DFT results

- ErAu (Pm-3m): r²SCAN+rVV10 conventional cell volume 43.50 Å³, number of atoms in the cell 2